DFT results

At the r2SCAN meta-GGA level, Al1 Br2 I1 (P3₁12) shows a formation energy of -0.92 eV/atom.
According to r2SCAN+U, Cu1 La1 O6 Ru1 Sr1 (Pc) has a formation energy of -2.27 eV/atom.
According to r2SCAN meta-GGA, ZrTaBSn (P3m1) has a formation energy of -0.54 eV/atom.
According to r2SCAN meta-GGA, As1 In3 P2 (Cm) has a formation energy of -0.38 eV/atom.
At the r2SCAN meta-GGA level, O4 Pb1 Ti1 (I4₁md) shows a formation energy of -2.07 eV/atom.
According to r2SCAN meta-GGA, Cs1 Mg2 Pb2 Rb3 (Pm) has a formation energy of -0.23 eV/atom.
According to r2SCAN+rVV10, Br8 Cu2 K1 Ru1 (P1̄) has a formation energy of -0.64 eV/atom.
At the r2SCAN meta-GGA level, Fe4 Pd5 Pt1 (P4/mmm) shows a formation energy of -0.12 eV/atom.
According to r2SCAN+rVV10, C16H9MnO6 (P-1) has a formation energy of -0.34 eV/atom.
At the r2SCAN+rVV10 level, HfBeSi (P-6m2) shows a formation energy of -0.70 eV/atom.
At the r2SCAN+rVV10 level, C₈H₁₂Cl₂N₂O₂ (P1̄) shows a formation energy of -0.30 eV/atom.
At the r2SCAN meta-GGA level, In2 La6 Rh1 (P6̄2m) shows a formation energy of -0.52 eV/atom.
At the r2SCAN meta-GGA level, spinel Co₂FeS₄ shows a formation energy of -0.53 eV/atom.
At the HSE06 hybrid DFT level, Be1 Cd1 Hg1 S4 Zn1 (Cm) shows a formation energy of -0.71 eV/atom.
At the rev-vdW-DF2 level, Ge3 Pt4 Si1 Ti4 (Amm2) (remark: doubtful: it includes the strain energy of another functional's geometry) shows a formation energy of -0.87 eV/atom.
At the r2SCAN-L level, SbAlPAs (R3m) (remark: doubtful: it includes the strain energy of another functional's geometry) shows a formation energy of 0.07 eV/atom.
At the r2SCAN+rVV10 level, CsK2BiI6 (R3) shows a formation energy of -1.20 eV/atom.
According to WC, Ca1 Cu4 In1 (F4̄3m) has a formation energy of -0.19 eV/atom.
As measured, SnO2 (P42/mnm) has a formation enthalpy of -580 kJ/mol (rutile). According to r2SCAN meta-GGA, rutile SnO₂ has a formation energy of -1.87 eV/atom.
According to r2SCAN+rVV10, Cl1 Fr2 I1 (R3̄m) has a formation energy of -1.95 eV/atom.
According to r2SCAN meta-GGA, Ba3 Ce1 O9 Sn2 (P3̄m1) has a formation energy of -2.80 eV/atom.
At the r2SCAN meta-GGA level, Pd2 Sr1 Zn2 (I4/mmm) shows a formation energy of -0.59 eV/atom.
At the MS2 level, Hf1 N3 Ti2 (C2/m) (remark: doubtful: it includes the strain energy of another functional's geometry) shows a formation energy of -1.82 eV/atom.
At the r2SCAN meta-GGA level, Heusler Pd₂MnGe (Fm3̄m) shows a formation energy of -0.42 eV/atom.
According to r2SCAN meta-GGA, In2 La1 Mg1 Zn1 (I4̄m2) has a formation energy of -0.44 eV/atom.
At the r2SCAN+D3(BJ) level, Al2Te2BrI (Cm) shows a formation energy of -0.86 eV/atom.
Measurements on N1 W2 (face-centred cubic, Fm-3m) find a formation enthalpy of -17.2 kcal/mol. At the r2SCAN+rVV10 level, N1 W2 (P6₃/mmc) shows a formation energy of -0.30 eV/atom.
At the r2SCAN meta-GGA level, In2 Sc3 Zr3 (Pmmm) shows a formation energy of -0.30 eV/atom.
In the lab, MgSiO3 (R-3) shows a formation enthalpy of -1486.6 kJ/mol (ilmenite, 298 K). At the HSE06+D3(BJ) level, akimotoite (MgSiO₃) (R3̄) (remark: doubtful: it includes the strain energy of another functional's geometry) shows a formation energy of -2.99 eV/atom.
According to AM05, B2 C2 La3 O2 (C2/m) has a formation energy of -1.35 eV/atom.
According to r2SCAN meta-GGA, Nb1 Ru2 Sn1 (I4/mmm) has a formation energy of -0.29 eV/atom.
According to r2SCAN+U, Ba1 Fe4 O8 Sr1 (Cmc2₁) has a formation energy of -2.16 eV/atom.